We ran rev-vdW-DF2 on V₂Ti₂S₅Se₃ [Pm] and found that its unit-cell volume (12 atoms) is 225.7 Å³ and its volume per atom is 18.81 Å³.
When LiBaGaP₂ [I-4m2] is calculated with PBE+D3, the cell volume V (Z = 2) is 210.7 Å³ and the volume per atom is 21.07 Å³.
We ran r2SCAN on Ni₃InAs [P-6m2] and found that its volume of the unit cell (Z = 1) is 70.30 Å³ and its volume per atom is 14.06 Å³.
We ran GFN1-xTB (tight binding) on In₅As₄Sb [I-4] and found that its volume of the conventional unit cell is 585.6 Å³ and its number of formula units Z is 2.